compound, space group, theory, result
TaNbCN, P3m1, r²SCAN, unit-cell volume (Z = 1) 54.37 Å³; volume per atom 13.59 Å³
Pt8Al, I4/mmm, PET-MAD-S 1.6 (machine-learned potential), cell volume 271.7 Å³; number of atoms in the cell 18